At the PBE level, spinel FeCr2S4 [Fd-3m] shows a volume of the unit cell (Z = 8) of 971.1 Å³ and a volume per atom of 17.34 Å³.

At the LDA level, ZnCu3S4 [P-43m] shows a volume of the unit cell of 135.4 Å³ and a number of atoms in the cell of 8.

At the r²SCAN+rVV10 level, rhombohedral BiSb3Se4Te2 [R3m, rhombohedral] shows a volume of the unit cell (hexagonal axes) of 880.6 Å³ and a number of formula units Z of 3.

At the SOGGA level, orthorhombic ZrRh6Au2 [Immm, orthorhombic] shows a volume of the unit cell of 264.9 Å³ and a number of atoms in the cell of 18.

According to r²SCAN+D3(BJ), cubic LiS [F-43m, cubic] has a volume of the unit cell of 159.7 Å³, a number of atoms in the cell of 8 and a volume per atom of 19.96 Å³.

At the r²SCAN+rVV10 level, hexagonal LiSi3As3 [P6_3/m, hexagonal] shows a volume of the unit cell of 1010 Å³ and a number of formula units Z of 6.

According to PBEsol, orthorhombic SrZn2O3 [Immm, orthorhombic] has a volume of the unit cell of 147.2 Å³ and a number of atoms in the cell of 12.

At the MACE-MPA-0 (machine-learned potential) level, orthorhombic Pt5Ag [Cmmm, orthorhombic] shows a volume of the unit cell (12 atoms) of 190.0 Å³ and a volume per atom of 15.83 Å³.

According to LDA, orthorhombic In2AlAs2Sb [Imm2, orthorhombic] has a volume of the unit cell of 335.7 Å³, a number of formula units Z of 2 and a volume per atom of 27.98 Å³.

According to r²SCAN+rVV10, monoclinic Ba6SnO2 [C2/m, monoclinic] has a volume of the unit cell of 737.1 Å³, a number of atoms in the cell of 18 and a volume per atom of 40.95 Å³.

According to r²SCAN+D3(BJ), tetragonal CaCu2O4 [I4_1/a, tetragonal] has a volume of the unit cell of 301.4 Å³ and a number of atoms in the cell of 28.

According to r²SCAN+rVV10, hexagonal HfTe2 [P6_3mc, hexagonal] has a volume of the unit cell of 188.1 Å³ and a number of atoms in the cell of 6.